PBE run on Te3MoO12 in #83 finished: volume of the conventional unit cell = 213.8 Å³, number of atoms in the cell = 16
EAM (force field) run on NiAg3 in #129 finished: volume of the conventional unit cell = 126.4 Å³, number of formula units Z = 2, volume per atom = 15.80 Å³
r2SCAN+SOC run on Pt3Au in #65 finished: volume of the conventional unit cell = 126.1 Å³, number of formula units Z = 2
PBEsol run on Mg3La3Pt2Pd in P-62m finished: volume of the conventional unit cell = 205.9 Å³, number of formula units Z = 1
MACE-MPA-0+D3(BJ) (machine-learned potential) run on InY2AlN4 in #82 finished: volume of the conventional unit cell = 244.7 Å³, number of formula units Z = 2, volume per atom = 15.30 Å³
r2SCAN+rVV10 run on Sc5SbTe4 in #166 finished: volume of the conventional unit cell (hexagonal axes, 30 atoms) = 761.7 Å³, volume per atom = 25.39 Å³
r2SCAN run on α-AgGaO2 in #166 finished: volume of the conventional unit cell (hexagonal axes, 12 atoms) = 144.4 Å³, volume per atom = 12.03 Å³
PBEsol run on Rb12IClBr10 in C2/m finished: volume of the conventional unit cell (Z = 2) = 1639 Å³
r2SCAN run on CaSn2Cl6 in #38 finished: volume of the conventional unit cell = 948.2 Å³, number of atoms in the cell = 36
r2SCAN+rVV10 run on tilasite (CaMg(AsO4)F) finished: volume of the conventional unit cell (32 atoms) = 383.4 Å³
LDA run on diopside (CaMgSi2O6) finished: volume of the conventional unit cell = 425.6 Å³, number of atoms in the cell = 40
MS2 run on Cd2SSe in P-4m2 finished: volume of the conventional unit cell = 108.0 Å³, number of atoms in the cell = 4